GaMoO$_{4}$F (P4/nmm, #129), at 12 GPa by evGW@r²SCAN => calculated smallest direct gap 6.619 eV
MoGa$_{5}$ (R$\bar{3}$c, #167) by r2SCAN => states at the Fermi level 0.21 per eV per atom